DFT results

| formula | symmetry | system | method | result |
|---|---|---|---|---|
| LiTi4N5 | C2/m | - | DFT-r2SCAN | electrical resistivity of a square nanowire 8 nm wide at 300 K (r2SCAN, with any SOC correction) 47.9 micro-ohm cm; r2SCAN Drude scattering time τ of electrons at 300 K, including any SOC correction 8.1 fs; Ziman resistivity ρ_e-ph at T = 77 K (r²SCAN plus SOC correction, if any) 1.77 micro-ohm cm; ω_p (r2SCAN + SOC correction, if any) 4.36 eV; phonon-limited TCR at 300 K (r2SCAN, including any SOC correction) 0.473 % per K; resistivity anisotropy ρ_max/ρ_min (r2SCAN, with any spin-orbit correction) 1.20 |
| RbAuS3 | C2/c | - | DFT-HSE06 | computed E_gap 2.8 eV |
| Ag2Ta4O11 | R-3c | - | DFT-r2SCAN | highest phonon frequency ω_max 891 1/cm; highest zone-centre LO frequency 890 1/cm; average phonon frequency 337 1/cm; Debye temperature from the mean phonon frequency 646 K; largest phonon band gap 8 1/cm; ZPVE 62.7 meV per atom |
| Hf3GaC | Cmcm | (011) surface | DFT-r2SCAN | E_surf 2.1 J/m^2 |
| Pnma Pt3Ge2(100) on Fm-3m Cu(110) | - | - | r2SCAN+rVV10 | W_sep 3.59 J/m^2; minimum atom–atom distance between film and substrate 2.55 Å; contact potential difference (CPD) 0.518 eV |
| V5S4 | I4/m | - | PBEsol+DMFT | largest lasting magnetic moment of any d shell in the paramagnetic regime 0.204 Bohr magnetons; instantaneous d-shell moment (maximum over sites) 1.840 Bohr magnetons; quasi-particle mass in units of the bare band mass 1.289 |
| CaLa2Bi2 | Pnma | - | DFT-r2SCAN | volume 36 Å3/atom |
| BaCrWO6 | C2 | - | r2SCAN+U shifted to the HSE06 gap | refractive index (589 nm, 16° from c) 2.01; index of refraction along b at a wavelength of 589 nm 2.22; RI at 589 nm (vibration direction 18° from a) 2.31 |